Calculations on Mg2O(CN2) (P4/mmm, no. 123) with r²SCAN+rVV10 yield a total spin moment per formula unit of 0.00 μB.

Calculations on Pb2RuTiO6 (I4/m, no. 87) with RPBE (remark: another spin order may be lower) yield a magnetic moment per formula unit of 1.99 μB.

With r²SCANh, we obtain for Zr3TiO8 (I-42m, no. 121) a magnetic moment per formula unit of 0.00 μB.

Calculations on η-Hf3N2 (R-3m) with r²SCAN yield a total magnetic moment per formula unit of 0.00 μB.

Calculations on MgMnAu4Zn2 (R-3m) with r²SCAN yield a total spin moment of 0.00 μB per formula unit.

Calculations on Au5Si3 (Cmmm, no. 65) with r²SCAN yield a total magnetic moment of 0.00 μB per formula unit.

With r²SCAN, we obtain for BaPb4(PO4)3(OH) (P63, no. 173) a magnetic moment of 0.00 μB per formula unit.

With r²SCAN+rVV10, we obtain for Pb2CrWO6 (Fm-3m, no. 225) (remark: another spin order may be lower) a total magnetic moment of 2.0 μB/formula unit.

With r²SCAN+U+rVV10, we obtain for CoSeO3·H2O (P21/c, no. 14) a net moment m per formula unit of 0.00 Bohr magnetons.

Calculations on Mn3Si (trimanganese silicide) (Fm-3m, no. 225) with r²SCAN+SOC yield a total spin moment of 3.00 μB/formula unit.

With r²SCAN, we obtain for W2MnB4 (Immm, no. 71) a net magnetic moment of 0.00 μB per formula unit.

Calculations on Y2CrN (C2/m, no. 12) with r²SCAN (remark: another spin order may be lower) yield a magnetic moment of 3.08 μB/formula unit.

With PBEsol+SOC, we obtain for ScCu2O4 (I41/a, no. 88) (remark: other calculations of this phase find no net moment) a magnetic moment of 0.79 μB per formula unit.

Calculations on ZrRhCu (Cmcm) with r²SCAN yield a magnetic moment of 0.00 μB/formula unit.

With PBEsol, we obtain for Th5As4Se (I4/m, no. 87) a total magnetic moment of 0.00 μB/formula unit.

Calculations on La2ReO6 (P21/c, no. 14) with r²SCAN (remark: the magnetic order is undecided) yield a total magnetic moment of 1.00 μB per formula unit.

With r²SCAN, we obtain for pyrochlore Lu2Tc2O7 a magnetic moment of 0.00 μB/formula unit.

Calculations on AgCrSeTe (Cm, no. 8) with rSCAN (remark: another spin order may be lower) yield a magnetic moment per formula unit of 3.00 μB.

Calculations on Fe5Ga (C2/m, no. 12) with HISS yield a magnetic moment per formula unit of 13.82 μB.

Calculations on Co2Si-type dinickel germanide with r²SCAN yield a total magnetic moment of 0.00 μB/formula unit.

With HSE06, we obtain for Dy2CoTcO6 (P21/c, no. 14) (remark: 4f moments left out) a total magnetic moment of 6.0 μB per formula unit.

Calculations on Ga2Sb2Te5 (P-3m1) with LDA yield a net magnetic moment of 0.00 μB per formula unit.

Calculations on Li4Ni3Sn3Sb2O16 (Cm) with r²SCAN+U yield a total spin moment of 0.00 μB per formula unit.

With PBE, we obtain for SrMg2FeH8 (P-3m1, no. 164) a net moment of 0.00 μB/formula unit.

With r²SCAN+rVV10, we obtain for ScSbSe2S (Pnma, no. 62) a total spin moment per formula unit of 0.00 μB.

Calculations on Nd2Co2Al (Immm, no. 71) with r²SCAN (remark: 4f moments left out) yield a total magnetic moment of 2.35 μB/formula unit.

With r²SCAN, we obtain for Li3CrAl2O6 (P21/c, no. 14) (remark: another spin order may be lower) a magnetic moment of 3.0 μB per formula unit.

Calculations on Zr24IrO47 (P1, no. 1) with PBEsol yield a total magnetic moment of 0.00 μB/formula unit.

With rev-vdW-DF2, we obtain for rhodochrosite (manganese(II) carbonate) (R-3c, no. 167) (remark: in its own antiferromagnetic order) a total magnetic moment per formula unit of 0.00 μB.

Calculations on La3Cu28SiO48 (P1) with r²SCAN+U yield a total spin moment of 1.00 μB per formula unit.

With r²SCAN+rVV10, we obtain for Cu2SiTe3 (Cc) a total magnetic moment of 0.00 μB per formula unit.

With PBEsol, we obtain for Mo7Co (Cmmm) (remark: another spin order may be lower) a total magnetic moment of 1.67 μB per formula unit.